{"formula": "Rh2NiMg3", "sg": "Cmmm", "case": "(100)-oriented surface, spin-restricted", "xc": "DFT-PBEsol", "work function [eV]": 4.16}